DFT results

Q: What does PET-OMAD-S (machine-learned potential) give for Mo1 W1 in Cmmm, orthorhombic?
A: The conventional cell volume is 62.11 Å³, the number of atoms in the cell is 4 and the volume per atom is 15.53 Å³.

Task: estimate the r2SCAN+U result for Ba24 Mn7 Nb1 O40 in I-4m2, tetragonal.
Answer: conventional cell volume 2517 Å³ and number of atoms in the cell 144

Q: What does OFR2 give for Ge1 Ni3 Pd3 Si2 in P-62m, hexagonal?
A: The conventional cell volume is 114.0 Å³ and the number of atoms in the cell is 9.

Q: What does r2SCAN give for Ca3 Ni3 Zn1 in Cmcm, orthorhombic?
A: The conventional cell volume (Z = 4) is 550.8 Å³.